Simulation summary

* HfSnO (space group P3m1, trigonal): r2SCAN+rVV10 cell volume 61.30 Å³, number of atoms in the cell 3
* SiO₂ (space group C222₁, orthorhombic): PET-OMat-S (machine-learned potential) cell volume (Z = 8) 374.8 Å³
* W₂STe₂Se (space group Cm, monoclinic): optB88-vdW cell volume (24 atoms) 564.1 Å³
* ZrS₂ (space group R3̄m, rhombohedral): PET-OMAD-S+D3(BJ) (machine-learned potential) cell volume (hexagonal axes) 556.4 Å³, number of formula units Z 9, volume per atom 20.61 Å³